First-principles data

DFT-r2SCAN predicts that PdAlGe in Amm2, #38 has a spectral width of the hyperbolic region of 0.00 eV, a chroma in the L*a*b* color space of 2, a CIELAB L* of 87, an a* value of 0.00, a b* of 2 and a lowest principal plasma energy of 3.44 eV.
DFT-r2SCAN gives Zr3TlS in Pm-3m a spectral width of the hyperbolic region of 0.00 eV, a chroma in the L*a*b* color space of 4, a CIELAB L* of 79, an a* value of -1, a b* of -4 and a lowest principal plasma energy of 3.24 eV.